Au2GaSb (R3m); r2SCAN; ⟨V_Bader⟩(Au) 23.9 Å^3; ⟨V_Bader⟩(Ga) 14.8 Å^3; ⟨V_Bader⟩(Sb) 22.8 Å^3
NiRh₄Pt₃ (I4/mmm); r2SCAN; ⟨V_Bader⟩(Ni) 10.2 Å^3; ⟨V_Bader⟩(Rh) 13.7 Å^3; ⟨V_Bader⟩(Pt) 15.8 Å^3
Ca4PtIn (C2/c); r2SCAN; ⟨V_Bader⟩(Ca) 18.2 Å^3; ⟨V_Bader⟩(Pt) 39.5 Å^3; ⟨V_Bader⟩(In) 67.9 Å^3
MgTi2Al2 (P4/mbm); r2SCAN; ⟨V_Bader⟩(Mg) 7.3 Å^3; ⟨V_Bader⟩(Ti) 14.8 Å^3; ⟨V_Bader⟩(Al) 25.1 Å^3